First-principles data

## Sr2(Cl2)(SeO4)2 [C2/m, #12]
DFT (r2SCAN) results
electron occupation of the 4p subshell per selenium atom: 1.4
DOS-weighted average of E − E_VBM over occupied Se 4p states: -5.02 eV
electron occupation of the 3p subshell per chlorine atom: 4.8
DOS-weighted average of E − E_VBM over occupied Cl 3p states: -2.53 eV
electron occupation of the 2p subshell per oxygen atom: 5.0
DOS-weighted average of E − E_VBM over occupied O 2p states: -1.86 eV

## Na3As [P63/mmc]
HSE06 + SOC results
intrinsic Seebeck coefficient at 600 K: -483 μV/K
intrinsic Seebeck coefficient at 900 K: -316 μV/K